{"compound": "Zr₂B", "space_group": "R3m, no. 160", "method": "DFT-PBEsol", "frequency of the lowest Γ-point optical mode (negative values denote imaginary frequencies) [cm-1]": 33.98}
{"compound": "InZrCu₄", "space_group": "F4̄3m, no. 216", "method": "MACE-MPA-0 (machine-learned potential)", "frequency of the lowest Γ-point optical mode (negative values denote imaginary frequencies) [cm-1]": 82.49}
{"compound": "BiAlSb₂S₆", "space_group": "R3m, no. 160", "method": "r2SCAN+D3(BJ)", "frequency of the lowest Γ-point optical mode (negative values denote imaginary frequencies) [cm-1]": 18.96}
{"compound": "CsRbSe", "space_group": "F-43m", "method": "DFT (LDA)", "frequency of the lowest Γ-point optical mode (negative values denote imaginary frequencies) [cm-1]": 76.37}
{"compound": "In₄AlSb₄As", "space_group": "Imm2, no. 44", "method": "DFT (r2SCAN)", "frequency of the lowest Γ-point optical mode (negative values denote imaginary frequencies) [cm-1]": 35.99}
{"compound": "Rb₂CsKAg₄S₄", "space_group": "C2/m, no. 12", "system": "biaxial ε_∥ = +1%, (100) plane", "method": "DFT (r2SCAN)", "frequency of the lowest Γ-point optical mode (negative values denote imaginary frequencies) [cm-1]": 46.56}
{"compound": "SnCdSe2", "space_group": "P63mc", "system": "on the lattice of SnZnSe2", "method": "rVV10", "frequency of the lowest Γ-point optical mode (negative values denote imaginary frequencies) [cm-1]": 19.41}
{"compound": "Sr4SSe3", "space_group": "P4/mmm", "method": "PET-OMat-S (machine-learned potential)", "frequency of the lowest Γ-point optical mode (negative values denote imaginary frequencies) [cm-1]": 50.69}
{"compound": "kesterite Cu2ZnGeS4", "space_group": "I-4", "system": "+1% biaxial strain in the (100) plane", "method": "DFT (r2SCAN)", "frequency of the lowest Γ-point optical mode (negative values denote imaginary frequencies) [cm-1]": 80.93}
{"compound": "Hf2Ge", "space_group": "I4/mcm", "system": "+3% shear strain between [001] and [110]", "method": "PET-OMAD-S (machine-learned potential)", "frequency of the lowest Γ-point optical mode (negative values denote imaginary frequencies) [cm-1]": 81.16}
{"compound": "Pb₂TeCl₂", "space_group": "R3̄m, no. 166", "method": "r2SCAN+rVV10", "frequency of the lowest Γ-point optical mode (negative values denote imaginary frequencies) [cm-1]": 41.38}
{"compound": "MgIn₈", "space_group": "I4/mmm, no. 139", "method": "DFT-PBEsol", "frequency of the lowest Γ-point optical mode (negative values denote imaginary frequencies) [cm-1]": 32.37}
{"compound": "Ga₂Al₂P₃Sb", "space_group": "Cm, no. 8", "method": "MACE-MPA-0+D3(BJ) (machine-learned potential)", "frequency of the lowest Γ-point optical mode (negative values denote imaginary frequencies) [cm-1]": 61.67}
{"compound": "LiYTe₂", "space_group": "P4/mmm, no. 123", "method": "PET-OMat-S (machine-learned potential)", "frequency of the lowest Γ-point optical mode (negative values denote imaginary frequencies) [cm-1]": 43.19}
{"compound": "Ra₂LaMoO₆", "space_group": "Fm3̄m, no. 225", "system": "-1.5% biaxial strain in (001), no Poisson relaxation", "method": "DFT (r2SCAN)", "frequency of the lowest Γ-point optical mode (negative values denote imaginary frequencies) [cm-1]": -54.30}
{"compound": "MgMo₂O₄", "space_group": "Fd3̄m, no. 227", "system": "under 6 GPa pressure", "method": "DFT-PBEsol", "frequency of the lowest Γ-point optical mode (negative values denote imaginary frequencies) [cm-1]": -491.9}
{"compound": "PdNiGe", "space_group": "P4/nmm, no. 129", "method": "SevenNet-l3i5 (machine-learned potential)", "frequency of the lowest Γ-point optical mode (negative values denote imaginary frequencies) [cm-1]": 80.22}
{"compound": "Cu₂ZnPbS₂Se₂", "space_group": "Fmm2, no. 42", "system": "at the lattice parameters of Cu₂ZnGeS₂Se₂", "method": "PET-OMat-S (machine-learned potential)", "frequency of the lowest Γ-point optical mode (negative values denote imaginary frequencies) [cm-1]": 46.38}
{"compound": "Sn₆SSe₃Te₂", "space_group": "Pmm2, no. 25", "method": "DFT-PBEsol", "frequency of the lowest Γ-point optical mode (negative values denote imaginary frequencies) [cm-1]": -83.65}
{"compound": "Na2HgSiS4", "space_group": "I-42m", "method": "DFT (r2SCAN)", "frequency of the lowest Γ-point optical mode (negative values denote imaginary frequencies) [cm-1]": 45.02}
{"compound": "NiInBi", "space_group": "P63mc", "method": "hybrid DFT (HSE06)", "frequency of the lowest Γ-point optical mode (negative values denote imaginary frequencies) [cm-1]": 46.01}
{"compound": "aluminium vanadate (AlVO₄)", "space_group": "F4̄3m, no. 216", "method": "DFT-PBEsol", "frequency of the lowest Γ-point optical mode (negative values denote imaginary frequencies) [cm-1]": 12.13}
{"compound": "InPbTe", "space_group": "R3̄m, no. 166", "method": "r2SCAN+rVV10", "frequency of the lowest Γ-point optical mode (negative values denote imaginary frequencies) [cm-1]": 17.11}
{"compound": "Sc₃HfPd₄", "space_group": "R3̄m, no. 166", "method": "SevenNet-0 (machine-learned potential)", "frequency of the lowest Γ-point optical mode (negative values denote imaginary frequencies) [cm-1]": 25.25}
{"compound": "Ta₄W₅", "space_group": "P3̄m1, no. 164", "method": "DFT-PBEsol", "frequency of the lowest Γ-point optical mode (negative values denote imaginary frequencies) [cm-1]": 105.4}
{"compound": "LiRuBr₄", "space_group": "I4̄, no. 82", "method": "DFT-PBEsol", "remark": "doubtful: a missing or small moment may come from starting with too little spin, or none", "frequency of the lowest Γ-point optical mode (negative values denote imaginary frequencies) [cm-1]": 14.82}
{"compound": "zinc(II) selenide (ZnSe)", "system": "under uniaxial strain of +3% in the [001] direction, other dimensions fixed", "method": "DFT (LDA)", "frequency of the lowest Γ-point optical mode (negative values denote imaginary frequencies) [cm-1]": 206.9}
{"compound": "KSrAs", "space_group": "F-43m", "method": "SevenNet-l3i5 (machine-learned potential)", "frequency of the lowest Γ-point optical mode (negative values denote imaginary frequencies) [cm-1]": 103.9}
{"compound": "CsLiTa₂O₆", "space_group": "Pmm2, no. 25", "method": "DFT-PBEsol", "frequency of the lowest Γ-point optical mode (negative values denote imaginary frequencies) [cm-1]": 76.15, "⟨ε_∞⟩": 5.033, "κ_l,avg (300 K) [W/m·K]": 6.886, "average κ_L at 300 K (isotopically pure) [W/m·K]": 6.901, "directionally averaged long-wavelength refractive index": 2.244}
{"compound": "SrCaAgP", "space_group": "F4̄3m, no. 216", "method": "DFT-PBEsol", "frequency of the lowest Γ-point optical mode (negative values denote imaginary frequencies) [cm-1]": 90.85}
{"compound": "CuSnO₂", "space_group": "P6₃/mmc, no. 194", "method": "DFT-PBEsol", "frequency of the lowest Γ-point optical mode (negative values denote imaginary frequencies) [cm-1]": 15.99}
{"compound": "CaMn₃O₆", "space_group": "R3, no. 146", "method": "hybrid DFT (HSE06)", "frequency of the lowest Γ-point optical mode (negative values denote imaginary frequencies) [cm-1]": 169.8}